DFT results

With r²SCAN, we obtain for OsTe$_{2}$ (osmium ditelluride) (space group Pnnm) (T = 600 K) a 50% quantile of the κ$_{L}$-weighted phonon frequency distribution of 83 cm^-1 and a 90% quantile of the κ$_{L}$-weighted phonon frequency distribution of 142 cm^-1. With r²SCAN, we obtain for calcite-type zinc(II) carbonate (T = 300 K) a 50% quantile of the κ$_{L}$-weighted phonon frequency distribution of 89 cm^-1 and a 90% quantile of the κ$_{L}$-weighted phonon frequency distribution of 238 cm^-1. Calculations on hexagonal tungsten bronze-type aluminium trifluoride (T = 600 K) with r²SCAN yield a 50% quantile of the κ$_{L}$-weighted phonon frequency distribution of 164 cm^-1 and a 90% quantile of the κ$_{L}$-weighted phonon frequency distribution of 478 cm^-1. Calculations on strontium platinum tin oxide (Sr$_{2}$PtSnO$_{6}$) (space group P2$_{1}$/c) (T = 600 K) with r²SCAN yield a 50% quantile of the κ$_{L}$-weighted phonon frequency distribution of 61 cm^-1 and a 90% quantile of the κ$_{L}$-weighted phonon frequency distribution of 400 cm^-1. Calculations on barium tin sulfide (Ba$_{2}$Sn$_{3}$S$_{8}$) (space group C2/m) (T = 300 K) with r²SCAN+rVV10 yield a 50% quantile of the κ$_{L}$-weighted phonon frequency distribution of 32 cm^-1 and a 90% quantile of the κ$_{L}$-weighted phonon frequency distribution of 89 cm^-1. With r²SCAN, we obtain for 2H-copper(I) gallium oxide (space group P6$_{3}$/mmc) (T = 300 K) a 50% quantile of the κ$_{L}$-weighted phonon frequency distribution of 64 cm^-1 and a 90% quantile of the κ$_{L}$-weighted phonon frequency distribution of 200 cm^-1. With r²SCAN, we obtain for calcium magnesium phosphide (CaMg$_{5}$P$_{4}$) (space group P-3m1) (T = 600 K) a 50% quantile of the κ$_{L}$-weighted phonon frequency distribution of 88 cm^-1 and a 90% quantile of the κ$_{L}$-weighted phonon frequency distribution of 266 cm^-1. With r²SCAN, we obtain for α-trizinc divanadate (T = 300 K) a 50% quantile of the κ$_{L}$-weighted phonon frequency distribution of 57 cm^-1 and a 90% quantile of the κ$_{L}$-weighted phonon frequency distribution of 176 cm^-1. Calculations on γ-trigermanium tetranitride (T = 300 K) with r²SCAN yield a 50% quantile of the κ$_{L}$-weighted phonon frequency distribution of 80 cm^-1 and a 90% quantile of the κ$_{L}$-weighted phonon frequency distribution of 214 cm^-1. Calculations on ilmenite NiTiO3 (space group R-3) (at 600 K) with r²SCAN+U yield a 50% quantile of the κ$_{L}$-weighted phonon frequency distribution of 82 cm^-1 and a 90% quantile of the κ$_{L}$-weighted phonon frequency distribution of 232 cm^-1. With r²SCAN, we obtain for Sr2TiO(PO4)2 (space group Cc) (at 600 K) a 50% quantile of the κ$_{L}$-weighted phonon frequency distribution of 86 cm^-1 and a 90% quantile of the κ$_{L}$-weighted phonon frequency distribution of 712 cm^-1. With r²SCAN+rVV10, we obtain for CdBiSe$_{2}$Br (space group Pnma) (T = 300 K) a 50% quantile of the κ$_{L}$-weighted phonon frequency distribution of 26 cm^-1 and a 90% quantile of the κ$_{L}$-weighted phonon frequency distribution of 92 cm^-1. Calculations on zirconium iron palladium antimonide (Zr$_{2}$FePdSb$_{2}$) (space group I-42d) (T = 600 K) with r²SCAN yield a 50% quantile of the κ$_{L}$-weighted phonon frequency distribution of 68 cm^-1 and a 90% quantile of the κ$_{L}$-weighted phonon frequency distribution of 147 cm^-1. Calculations on SrNaP$_{3}$O$_{9}$ (space group P-1) (T = 300 K) with r²SCAN yield a 50% quantile of the κ$_{L}$-weighted phonon frequency distribution of 56 cm^-1 and a 90% quantile of the κ$_{L}$-weighted phonon frequency distribution of 522 cm^-1. With r²SCAN, we obtain for CuNb$_{2}$O$_{6}$ (copper(II) niobate) (space group Pbcn) (T = 600 K) a 50% quantile of the κ$_{L}$-weighted phonon frequency distribution of 74 cm^-1 and a 90% quantile of the κ$_{L}$-weighted phonon frequency distribution of 283 cm^-1. Calculations on gunningite (ZnSO$_{4}$·H$_{2}$O) (T = 300 K) with r²SCAN yield a 50% quantile of the κ$_{L}$-weighted phonon frequency distribution of 63 cm^-1. Calculations on calcium manganese fluoride (CaMn$_{2}$F$_{6}$) (space group P4$_{2}$/mnm) (T = 300 K) with r²SCAN+U yield a 50% quantile of the κ$_{L}$-weighted phonon frequency distribution of 76 cm^-1 and a 90% quantile of the κ$_{L}$-weighted phonon frequency distribution of 198 cm^-1. With r²SCAN, we obtain for wurtz-stannite MnCu$_{2}$SiS$_{4}$ (T = 600 K) a 50% quantile of the κ$_{L}$-weighted phonon frequency distribution of 38 cm^-1 and a 90% quantile of the κ$_{L}$-weighted phonon frequency distribution of 63 cm^-1. Calculations on scheelite-type neodymium orthoarsenate (T = 600 K) with r²SCAN yield a 50% quantile of the κ$_{L}$-weighted phonon frequency distribution of 71 cm^-1 and a 90% quantile of the κ$_{L}$-weighted phonon frequency distribution of 199 cm^-1. With r²SCAN, we obtain for barium scandium fluoride (Ba$_{3}$Sc$_{2}$F$_{12}$) (space group P4/mbm) (T = 300 K) a 50% quantile of the κ$_{L}$-weighted phonon frequency distribution of 45 cm^-1 and a 90% quantile of the κ$_{L}$-weighted phonon frequency distribution of 252 cm^-1. Calculations on BaGe(BO3)2 (space group R-3) (at 600 K) with r²SCAN yield a 50% quantile of the κ$_{L}$-weighted phonon frequency distribution of 63 cm^-1 and a 90% quantile of the κ$_{L}$-weighted phonon frequency distribution of 283 cm^-1. Calculations on BiBO$_{3}$ (bismuth orthoborate) (space group P2$_{1}$/c) (T = 300 K) with r²SCAN yield a 50% quantile of the κ$_{L}$-weighted phonon frequency distribution of 43 cm^-1 and a 90% quantile of the κ$_{L}$-weighted phonon frequency distribution of 263 cm^-1. Calculations on Pb$_{2}$SrO$_{2}$Se (space group P2$_{1}$/m) (T = 300 K) with r²SCAN yield a 50% quantile of the κ$_{L}$-weighted phonon frequency distribution of 34 cm^-1 and a 90% quantile of the κ$_{L}$-weighted phonon frequency distribution of 415 cm^-1. Calculations on ilmenite-type sodium manganese trichloride (T = 300 K) with r²SCAN+U yield a 50% quantile of the κ$_{L}$-weighted phonon frequency distribution of 42 cm^-1 and a 90% quantile of the κ$_{L}$-weighted phonon frequency distribution of 124 cm^-1.